Computed values

Compound & Space group & Theory & ΔE_hull [meV/atom] & Cohesive energy of the solid [eV atom⁻¹] & Total DOS at the Fermi energy [per eV per atom] & Bare linear specific-heat coefficient γ_b [mJ/(mol K²)] & Density [g/cc] \\
\hline
Zr3PdC & Cmcm & DFT (r2SCAN) & 0.0 & 6.49 & 0.54 & 6.30 & 7.35 \\